First-principles data

amorphous In28.6Mg8.2Sn4.1O59.2 by r2SCAN+rVV10 (remark: a learned potential made the glass; this method failed its lab check; its conductivities tend to be low) -> Allen-Feldman thermal conductivity at 300 K 0.761 W/(m K), thermal diffusivity at 300 K 0.307 mm²/s